DFT-PBEsol run on Mg2Ta3O8 (C2/m) (remark: doubtful: the cell isn't fully relaxed) finished: E_f = -2.6 eV atom⁻¹
r²SCAN + SOC run on Sb2OSe2 (No. 12), electrons as charge carriers (remark: The undoped crystal's own electrons and holes change the coefficient by 10 μV/K or more up to 10¹⁸ per cm³ at 900 K, and the second set's often at heavier doping and lower temperature too. Those values hang on the gap, and on giving electrons and holes the same relaxation time. r2SCAN usually makes a gap too narrow. HSE06 gives these bands a gap of 1.35 eV) finished: Seebeck coefficient α for a doping density of 1e+18/cm³ at 900 K = -568 uV/K, Seebeck coefficient α for a doping density of 1e+19/cm³ at 900 K = -440 uV/K, Seebeck coefficient α for a doping density of 1e+20/cm³ at 900 K = -243 uV/K, Seebeck coefficient α for a doping density of 1e+21/cm³ at 900 K = -49 uV/K
DFT-r2SCAN run on SrLaIr2Ge4 (Amm2) finished: modulus of elasticity in shear = 38.6 GPa, elastic modulus = 103 GPa, Poisson's ratio = 0.33, calculated density = 8.88 g cm⁻³, bulk modulus under hydrostatic loading = 102 GPa, A_U = 0.25
DFT-HSE06 run on paraelectric SbSI (Pnma) finished: high-frequency relative permittivity = 8.68, index of refraction (n) = 2.95, birefringence = 0.933, below-bandgap Fresnel reflectance = 0.243, high-frequency polarizability α_∞ = 15.5 Å³ per formula unit [experimental value: SbSI (phase not stated): electronic permittivity 10 (along c, 295 K), refractive index 3.63 (single crystal, at 633 nm, middle principal value)]
DFT-r2SCAN run on LaMg6Sn2 (P4/mmm) finished: average volume per atom = 25 Å^3/atom
PBE0 run on HfZrO4 (No. 7), Si replacing Hf next to Sc replacing Hf, chemically ordered alloy (remark: the host may rearrange around Sc_Hf–Si_Hf(+1)) finished: E_b (> 0 is attractive) for (Sc(Hf)-Si(Hf)) (q = +1) formed from Sc(Hf) (q = 0) + Si(Hf) (q = +1) = 0.13 eV
r²SCAN with HSE06 band edges run on Cd2ZnO3 (No. 44), Dy replacing Cd, growth conditions most conducive to defect formation (remark: further charges may be stable; Its formation energy is below zero at every Fermi level, so either the crystal takes up this defect in bulk, or a competing phase that would limit it isn't listed) finished: E_form (E_F at midgap) = -0.96 eV
BEEF-vdW run on Li2MgHgN2 (No. 160) finished: G_H = 48.68 GPa, Young's modulus (Voigt–Reuss–Hill average) = 122.0 GPa, C11 = 146.6 GPa, C12 = 36.19 GPa, C13 = 63.67 GPa, C33 = 121.2 GPa
DFT-r2SCAN run on Ba3ZrSnO6 (R-3c) finished: calculated density = 6.10 g cm⁻³, decomposition energy (negative if stable) = 214 meV per atom, cohesive energy = 5.69 eV atom⁻¹
DFT-r2SCAN run on V5Mn2Zn3 (No. 25) finished: calculated density = 6.87 g cm⁻³, decomposition energy (negative if stable) = 30 meV per atom, cohesive energy = 3.54 eV atom⁻¹, electronic DOS g(E_F) = 0.54 per eV per atom
DFT-r2SCAN run on SrRh2Sb2 (No. 139) finished: 4d orbital population per Rh atom (occupied states) = 8.6, centroid of the occupied Rh 4d PDOS (E_F = 0) = -2.76 eV, 5s orbital population per Sb atom (occupied states) = 1.6, centroid of the occupied Sb 5s PDOS (E_F = 0) = -10.33 eV, 5p orbital population per Sb atom (occupied states) = 3.6, centroid of the occupied Sb 5p PDOS (E_F = 0) = -3.95 eV
DFT-r2SCAN run on In5SnSb3Te (No. 1) finished: average volume per atom = 36 Å^3/atom
DFT-r2SCAN run on brownmillerite Sr2In2O5 (Ima2), at 300 K finished: phonon frequency at which cumulative κ_lat reaches 50% of the total = 46 cm⁻¹, phonon frequency at which cumulative κ_lat reaches 90% of the total = 172 cm⁻¹
DFT-r2SCAN run on YNi2Sb (No. 194) finished: PDOS(E_F) of yttrium 4d orbitals per eV per atom of Y = 0.48, PDOS(E_F) of nickel 3d orbitals per eV per atom of Ni = 0.44, PDOS(E_F) of antimony 5s orbitals per eV per atom of Sb = 0.016, PDOS(E_F) of antimony 5p orbitals per eV per atom of Sb = 0.30
DFT-r2SCAN run on AgRu2(P2O7)2 (No. 2), T = 300 K finished: phonon frequency below which 90% of the heat is carried for a grain size of 100 nm = 301 cm⁻¹
r²SCAN + SOC run on Ba3SrMo4O16 (P1), holes (remark: The holes are so heavy that they may hop rather than move in bands, which the calculation assumes) finished: Seebeck coefficient α for a doping density of 1e+18/cm³ at 300 K = 745 uV/K, Seebeck coefficient α for a doping density of 1e+19/cm³ at 300 K = 546 uV/K, Seebeck coefficient α for a doping density of 1e+20/cm³ at 300 K = 349 uV/K, Seebeck coefficient α for a doping density of 1e+21/cm³ at 300 K = 160 uV/K